Calculated properties

BaNd2ZnO5 in I4/mcm
functional: r2SCAN
electron mass (in the ab plane): 0.59 m_e
electron mass (along c): 1.8 m_e

C6H15NO4 in C2
functional: r2SCAN+rVV10
electron mass (along a): 2.5 m_e
electron mass (along b): 4.7 m_e

K2SrNpTe4 in P2/m
functional: r2SCAN+rVV10
electron mass (along b): 2.1 m_e
electron mass (at 2° from a): 19 m_e

KYSiSe4 in P21
functional: r2SCAN+rVV10
electron mass (along b): 0.65 m_e
electron mass (at 3° from a): 1.1 m_e
electron mass (at 3° from the normal to the ab plane): 17 m_e

Ca5Si2As6 in Pbam
functional: r2SCAN
electron mass (along c): 0.13 m_e
electron mass (along b): 0.52 m_e
electron mass (along a): 0.59 m_e

K2LiCdCl5 in Cmc21
functional: r2SCAN+rVV10
electron mass (along a): 0.44 m_e
electron mass (along b): 0.55 m_e
electron mass (along c): 0.63 m_e

CsGeICl2 in Cm
functional: r2SCAN+rVV10
electron mass (along c): 0.052 m_e
electron mass (along b): 1.6 m_e
electron mass (along a): 1.6 m_e

Ni2AlO2(BO3) in Pbam
functional: r2SCAN+U
electron mass (along c): 3.2 m_e

KRe2O4F7 in P2/c
functional: r2SCAN+rVV10
electron mass (along b): 3.6 m_e
electron mass (at 3° from a): 5.4 m_e
electron mass (at 3° from the normal to the ab plane): 48 m_e

KYCuBr6 in C2
functional: r2SCAN+rVV10
electron mass (along b): 8.1 m_e
electron mass (along [101]): 8.2 m_e
electron mass (at 3° from [10−1]): 36 m_e

Ra4AcIr3O12 in C2/m
functional: r2SCAN
electron mass (along a): 1.1 m_e
electron mass (along b): 4.3 m_e

β-Ga2Se3 in Cc
functional: r2SCAN
electron mass (at 13° from the normal to the ab plane): 0.17 m_e
electron mass (at 13° from a): 0.21 m_e
electron mass (along b): 0.23 m_e

Ti3GeO8 in C222
functional: r2SCAN
electron mass (along c): 0.71 m_e
electron mass (along a): 0.71 m_e
electron mass (along b): 21 m_e

Tl2TiI4Br2 in C2/m
functional: r2SCAN+rVV10
electron mass (along b): 1.0 m_e
electron mass (at 15° from c): 1.5 m_e
electron mass (at 15° from the normal to the bc plane): 5.6 m_e

C9H13ClO4 in P21
functional: r2SCAN+rVV10
electron mass (along b): 2.2 m_e
electron mass (at 16° from the normal to the bc plane): 14 m_e
electron mass (at 16° from c): 38 m_e

AgCSO3F3 in R-3
functional: r2SCAN+rVV10
electron mass (in the ab plane): 0.81 m_e
electron mass (along c): 47 m_e

Cs2Be2S3 in C2/c
functional: r2SCAN+rVV10
electron mass (at 16° from the normal to the bc plane): 1.0 m_e
electron mass (along b): 1.2 m_e
electron mass (at 16° from c): 1.4 m_e

KAgMnCl4 in P21/m
functional: r2SCAN+U+rVV10
electron mass (at 5° from a): 0.45 m_e
electron mass (along b): 0.47 m_e
electron mass (at 5° from the normal to the ab plane): 0.52 m_e

Na4Cr3VO8 in R-3m
functional: r2SCAN+U
electron mass (in the ab plane): 7.2 m_e
electron mass (along c): 33 m_e

Ba2MnSi2O7 in P42/mnm
functional: r2SCAN+U
electron mass (in the ab plane): 0.47 m_e
electron mass (along c): 0.60 m_e

CsBe2PH2 in Cmcm
functional: r2SCAN
electron mass (along a): 0.43 m_e
electron mass (along c): 0.51 m_e
electron mass (along b): 0.71 m_e

CaSc2S4 in Cmcm
functional: r2SCAN
electron mass (along a): 0.34 m_e
electron mass (along b): 0.91 m_e
electron mass (along c): 1.6 m_e

C16H15NOS in Cc
functional: r2SCAN+rVV10
electron mass (along c): 1.6 m_e
electron mass (along b): 35 m_e

Na2MnHf2Se6 in C2/m
functional: r2SCAN+rVV10
electron mass (along b): 0.47 m_e
electron mass (at 6° from the normal to the bc plane): 0.76 m_e
electron mass (at 6° from c): 1.8 m_e

CdIn2F4 in I4/mmm
functional: r2SCAN+rVV10
electron mass (in the ab plane): 0.21 m_e
electron mass (along c): 1.2 m_e

Ba2GeS5 in Cm
functional: r2SCAN+rVV10
electron mass (at 10° from c): 0.51 m_e
electron mass (along b): 1.3 m_e
electron mass (at 10° from the normal to the bc plane): 2.7 m_e

hilgardite-type Eu2B5O9Br
functional: r2SCAN
electron mass (along a): 0.60 m_e
electron mass (along c): 0.65 m_e
electron mass (along b): 0.67 m_e

MgCoIO6 in P312
functional: r2SCAN
electron mass (in the ab plane): 1.9 m_e
electron mass (along c): 1.9 m_e

Sr4BiPO in I4mm
functional: r2SCAN+rVV10
electron mass (in the ab plane): 0.22 m_e
electron mass (along c): 1.0 m_e

Tl2TiI2Br4 in I4/mmm
functional: r2SCAN+rVV10
electron mass (in the ab plane): 3.1 m_e
electron mass (along c): 1.2 m_e

LiNpCl5 in C2/c
functional: r2SCAN+rVV10
electron mass (along [101]): 2.4 m_e

Rb3Lu(PO4)2 in P-3m1
functional: r2SCAN
electron mass (in the ab plane): 0.45 m_e
electron mass (along c): 0.48 m_e